Simulation summary

When YMn6Ga2Sn4 (P6/mmm, hexagonal) is calculated with r2SCAN, the average Bader volume of Y is 16.0 Å3, the average Bader volume of Mn is 14.4 Å3, the average Bader volume of Ga is 20.0 Å3 and the average Bader volume of Sn is 24.6 Å3.
When Pb3Te2At2 (C2/m, monoclinic) is calculated with r2SCAN+rVV10, the average Bader volume of Pb is 28.2 Å3, the average Bader volume of Te is 43.8 Å3 and the average Bader volume of At is 51.7 Å3.
We ran r2SCAN on La2PdPt3Ga2 (P3m1, trigonal) and found that its average Bader volume of La is 21.3 Å3, its average Bader volume of Pd is 20.6 Å3, its average Bader volume of Pt is 23.9 Å3 and its average Bader volume of Ga is 15.5 Å3.
We ran r2SCAN+rVV10 on C16H24Br4N2Zn (P1, triclinic) and found that its average Bader volume of N is 12.7 Å3, its average Bader volume of H is 6.2 Å3, its average Bader volume of Zn is 13.7 Å3, its average Bader volume of C is 9.9 Å3 and its average Bader volume of Br is 40.5 Å3.
We ran r2SCAN on Ba2Mg6CuZn (Fm-3m, cubic) and found that its average Bader volume of Ba is 33.7 Å3, its average Bader volume of Mg is 15.3 Å3, its average Bader volume of Cu is 59.8 Å3 and its average Bader volume of Zn is 59.2 Å3.
When PbPtNpO6 (P-31c) is calculated with r2SCAN, the average Bader volume of Pb is 22.1 Å3, the average Bader volume of Pt is 12.7 Å3, the average Bader volume of Np is 14.3 Å3 and the average Bader volume of O is 14.5 Å3.
We ran r2SCAN on Zr2Ir2Ga (C2/c, monoclinic) and found that its average Bader volume of Zr is 13.8 Å3, its average Bader volume of Ir is 22.7 Å3 and its average Bader volume of Ga is 15.6 Å3.
We ran r2SCAN on PbTaF7 (P21/m, monoclinic) and found that its average Bader volume of Pb is 20.0 Å3, its average Bader volume of Ta is 8.6 Å3 and its average Bader volume of F is 13.3 Å3.